Calculated properties

a dielectric-dependent hybrid + spin-orbit coupling predicts that β-Ga2O3/β-Al0.25Ga1.75O3 on β-Ga2O3(010) (remark: this method failed a lab check: barrier for holes) has an Ev(β-Ga2O3) - Ev(β-Al0.25Ga1.75O3) of -0.022 eV.
HSE06 + spin-orbit coupling predicts that Al0.6875Ga0.3125As0.6875P0.3125/Zn0.8125Mg0.1875S0.25Se0.75 grown on GaAs(110) has an Ev(Al0.6875Ga0.3125As0.6875P0.3125) - Ev(Zn0.8125Mg0.1875S0.25Se0.75) of 0.886 eV, a calculated Eg(Al0.6875Ga0.3125As0.6875P0.3125) of 1.962 eV and a calculated Eg(Zn0.8125Mg0.1875S0.25Se0.75) of 2.629 eV.
HSE06 + spin-orbit coupling gives Hg0.125Mg0.875S/GaAs0.1875P0.4375Sb0.375 grown on GaAs(110) an Ev(Hg0.125Mg0.875S) - Ev(GaAs0.1875P0.4375Sb0.375) of -2.41 eV, a calculated Eg(Hg0.125Mg0.875S) of 3.42 eV and a calculated Eg(GaAs0.1875P0.4375Sb0.375) of 1.21 eV.
HSE06 + spin-orbit coupling gives Mg0.0625Zn0.9375O/Mg0.3125Zn0.6875O grown on GaN(0001) (remark: this method failed a lab check: barrier for holes) an Ev(Mg0.0625Zn0.9375O) - Ev(Mg0.3125Zn0.6875O) of 0.211 eV.
a dielectric-dependent hybrid + spin-orbit coupling predicts that lead titanate/KTa0.75Nb0.25O3 grown on PbTiO3(001) has an Ev(PbTiO3) - Ev(KTa0.75Nb0.25O3) of 1.172 eV, a calculated Eg(PbTiO3) of 2.467 eV and a calculated Eg(KTa0.75Nb0.25O3) of 3.524 eV.
HSE06 + spin-orbit coupling gives aluminum nitride/Al0.75Ga0.25N grown on Al0.8125Ga0.1875N(0001) (remark: this method failed a lab check: barrier for holes) an Ev(AlN) - Ev(Al0.75Ga0.25N) of -0.130 eV.
HSE06 + spin-orbit coupling gives Al0.125Ga0.875As0.8125Sb0.1875/Cd0.0625Mg0.9375S0.6875Se0.3125 grown on Ge(110) an Ev(Al0.125Ga0.875As0.8125Sb0.1875) - Ev(Cd0.0625Mg0.9375S0.6875Se0.3125) of 2.422 eV, a calculated Eg(Al0.125Ga0.875As0.8125Sb0.1875) of 1.212 eV and a calculated Eg(Cd0.0625Mg0.9375S0.6875Se0.3125) of 3.805 eV.
a dielectric-dependent hybrid + spin-orbit coupling predicts that KTa0.25Nb0.75O3/lanthanum scandate grown on KTa0.25Nb0.75O3(001) has an Ev(KTa0.25Nb0.75O3) - Ev(LaScO3) of 0.071 eV, a calculated Eg(KTa0.25Nb0.75O3) of 3.019 eV and a calculated Eg(LaScO3) of 6.198 eV.